First-principles data

CrMnPt2 [Pmmm] by r2SCAN => average partial charge on chromium by Bader partitioning 0.99 e, average partial charge on manganese by Bader partitioning 0.90 e, average partial charge on platinum by Bader partitioning -0.94 e